Calculated properties

Compound & Symmetry & Theory & Density of states at the Fermi level [per eV per atom] \\
\hline
tetragonal CaYAuGa & P4mm, No. 99 & DFT-r2SCAN & 0.46 \\